Computed values

According to DFT (r2SCAN), AlIrF₆ in R3̄, rhombohedral has an electron Fröhlich coupling constant of 4.69, a polaronic binding energy of a conduction electron of 396 meV and a ⟨ħω_LO⟩ of 79 meV. According to r2SCAN+rVV10 and r2SCAN, rock-salt PbTe in Fm-3m has an electron Fröhlich coupling constant of 0.470, a polaronic binding energy of a conduction electron of 7.0 meV, a m*_pol (electron) of 0.16 mₑ, a Fröhlich α (holes) of 0.430, a h⁺ polaron binding energy of 6.4 meV and a polaronic hole mass of 0.12 mₑ. According to DFT (r2SCAN), α-Zr2O(PO4)2 in C2/m has an electron Fröhlich coupling constant of 4.08, a polaronic binding energy of a conduction electron of 353 meV, a Fröhlich α (holes) of 6.97 and a ⟨ħω_LO⟩ of 81 meV. According to r2SCAN+rVV10 and r2SCAN, bismuth sulfide in C2/m, monoclinic has an electron Fröhlich coupling constant of 1.14, a polaronic binding energy of a conduction electron of 29 meV, a m*_pol (electron) of 0.47 mₑ and a ⟨ħω_LO⟩ of 26 meV. At the DFT (r2SCAN) level, Cd₄ZnS₅ in R3m, rhombohedral shows an electron Fröhlich coupling constant of 0.568, a polaronic binding energy of a conduction electron of 21 meV, a m*_pol (electron) of 0.18 mₑ, a Fröhlich α (holes) of 1.25, a h⁺ polaron binding energy of 47 meV and a ⟨ħω_LO⟩ of 37 meV. According to r2SCAN+rVV10 and r2SCAN, dicesium trisulfide in Cmc2₁, orthorhombic has an electron Fröhlich coupling constant of 3.21, a polaronic binding energy of a conduction electron of 55 meV, a m*_pol (electron) of 1.6 mₑ, a Fröhlich α (holes) of 6.84 and a ⟨ħω_LO⟩ of 16 meV. According to DFT (r2SCAN), 9R-barium metasilicate has an electron Fröhlich coupling constant of 2.17, a polaronic binding energy of a conduction electron of 157 meV, a m*_pol (electron) of 0.66 mₑ, a Fröhlich α (holes) of 4.73, a h⁺ polaron binding energy of 356 meV and a polaronic hole mass of 7.2 mₑ. At the r2SCAN+rVV10 and r2SCAN level, cesium nonachlorodibismuthate in P3̄m1, trigonal shows an electron Fröhlich coupling constant of 3.64, a polaronic binding energy of a conduction electron of 82 meV, a m*_pol (electron) of 1.3 mₑ, a Fröhlich α (holes) of 7.70 and a ⟨ħω_LO⟩ of 21 meV.